Calculated properties

At the HSE06 hybrid DFT level, Ca2MgNP [P4/mmm] shows a unit cell volume of 93.16 Å³, a number of formula units Z of 1 and a volume per atom of 18.63 Å³. At the r2SCAN meta-GGA level, MnNiSi [F-43m, #216] shows a unit cell volume (Z = 4) of 162.1 Å³. According to PET-OMat-S+D3(BJ) (machine-learned potential), Mo4S6TeSe [P1] has a unit cell volume of 223.1 Å³ and a number of formula units Z of 1. At the PET-MAD-S 1.6 (machine-learned potential) level, IrSb [F-43m] shows a unit cell volume of 205.2 Å³ and a number of atoms in the cell of 8. At the DFT (PBEsol) level, Pt2Rh3Al5 [P4/mmm] shows a unit cell volume of 136.2 Å³, a number of formula units Z of 1 and a volume per atom of 13.62 Å³. At the r2SCAN meta-GGA level, TiNiP2 [Pnma] shows a unit cell volume (Z = 4) of 211.5 Å³ and a volume per atom of 13.22 Å³. According to DFT (PBEsol), Pd5Cu4 [I4/mmm] has a unit cell volume of 238.4 Å³ and a number of formula units Z of 2. According to DFT (PBEsol), SnHg₃Se₂Te₂ [Fmm2, #42] has a unit cell volume of 826.1 Å³ and a number of formula units Z of 4. According to DFT (PBE), Pb₃ZrHf₂O₉ [Pm, #6] has a unit cell volume (15 atoms) of 220.5 Å³. At the EAM (force field) level, W [Im-3m] shows a unit cell volume (2 atoms) of 31.70 Å³. At the DFT-LDA level, RbZnH₃ [Pm-3m, #221] shows a unit cell volume of 56.36 Å³, a number of formula units Z of 1 and a volume per atom of 11.27 Å³. According to r2SCAN meta-GGA, SrMnRuP₂ [I-4m2, #119] (remark: not the ground state; doubtful: it relaxed to a cell whose proportions differ from the given one's by over 8%) has a unit cell volume of 182.9 Å³, a number of atoms in the cell of 10 and a volume per atom of 18.29 Å³.